Calculated properties

formula	space group	theory	remark	result
cubic antiperovskite Ca3NBi	-	PET-OMAD-S+D3(BJ) (machine-learned potential)	-	unit cell volume (5 atoms) 108.4 Å³
Cr2(SO4)3	R-3	PBE0	-	unit cell volume (hexagonal axes) 1280 Å³; number of atoms in the cell 102; volume per atom 12.55 Å³
MnCl2F	C2/m	r2SCAN+U	-	unit cell volume 164.2 Å³; number of formula units Z 2; volume per atom 20.53 Å³
NiAs-type PtSn	-	PBEsol	-	unit cell volume (Z = 2) 79.92 Å³
Cd2(CN2)F2	C2/m	r²SCAN	-	unit cell volume (14 atoms) 203.1 Å³; volume per atom 14.51 Å³
Ru3Co3Ni2	Pmm2	r²SCAN	doubtful	unit cell volume (8 atoms) 95.26 Å³
Ba2CuMgFe2F14	C2/c	r2SCAN+U	-	unit cell volume (Z = 4) 1048 Å³; volume per atom 13.10 Å³
Ca2CuFeO3Se	P4/nmm	PET-OMat-S (machine-learned potential)	-	unit cell volume 234.4 Å³; number of formula units Z 2
Sr2AuAl6Si4	R-3m	r²SCAN	-	unit cell volume (hexagonal axes, 39 atoms) 841.6 Å³
InGa5P5Sb	P3m1	PET-OMat-S (machine-learned potential)	-	unit cell volume 278.4 Å³; number of atoms in the cell 12
Ba2GaPO6	Pmm2	PBE	-	unit cell volume (Z = 1) 139.6 Å³
ZrTiMn3Si	P63mc	r²SCAN	-	unit cell volume 176.3 Å³; number of atoms in the cell 12
Mg3Ir2PdIn3	P-62m	r²SCAN	-	unit cell volume 161.7 Å³; number of formula units Z 1
rock salt TiN	-	PET-OMat-S (machine-learned potential)	-	unit cell volume (Z = 4) 76.98 Å³
NbNi3	P21/m	MACE-MPA-0 (machine-learned potential)	-	unit cell volume (Z = 4) 200.2 Å³
SrAl2	Imma	r2SCAN+D3(BJ)	-	unit cell volume (12 atoms) 295.6 Å³
AgBiTe2	R-3m	PBEsol	-	unit cell volume (hexagonal axes) 337.5 Å³; number of formula units Z 3; volume per atom 28.13 Å³
VCuSi2	P4/nmm	r²SCAN	-	unit cell volume 100.2 Å³; number of atoms in the cell 8
CsNa3Pb4Br12	Im-3	r2SCAN+rVV10	-	unit cell volume 1402 Å³; number of formula units Z 2; volume per atom 35.04 Å³
CaPdF5	C2/c	SevenNet-0 (machine-learned potential)	-	unit cell volume (Z = 4) 449.4 Å³
Nb2CN	P4/mmm	r²SCAN	-	unit cell volume (4 atoms) 43.95 Å³
HfIrSn	F-43m	r²SCAN	-	unit cell volume (12 atoms) 253.8 Å³; volume per atom 21.15 Å³
TlTiO(PO4)	Pna21	r2SCAN+D3	D3 may have made this false	unit cell volume (64 atoms) 886.4 Å³
Zr2Co2Ge	C2/c	r²SCAN	-	unit cell volume (Z = 4) 315.6 Å³; volume per atom 15.78 Å³
KHgICl2	P21/m	r2SCAN+rVV10	-	unit cell volume 342.4 Å³; number of atoms in the cell 10; volume per atom 34.24 Å³
NaAlTe2	I222	r²SCAN	-	unit cell volume (Z = 4) 617.1 Å³
Ca2ScNbO6	R-3	PBEsol	-	unit cell volume (hexagonal axes) 366.5 Å³; number of formula units Z 3; volume per atom 12.22 Å³
CdSnO2	P21/m	rev-vdW-DF2	-	unit cell volume (8 atoms) 138.8 Å³; volume per atom 17.35 Å³
Ti3CTe3	P21/m	r2SCAN+rVV10	-	unit cell volume (Z = 2) 285.9 Å³; volume per atom 20.42 Å³
CsH	P63/mmc	r2SCAN+rVV10	-	unit cell volume (Z = 2) 124.1 Å³; volume per atom 31.03 Å³
CsAgO	I4/mmm	SevenNet-l3i5 (machine-learned potential)	-	unit cell volume (24 atoms) 688.0 Å³; volume per atom 28.67 Å³
GeSi2O6	C222	r²SCAN	-	unit cell volume (Z = 2) 261.4 Å³